{"compound": "scandium aluminum oxide (Sc3AlO6)", "space_group": "Cmc21", "method": "r²SCAN", "highest polar longitudinal optical phonon frequency [cm-1]": 848}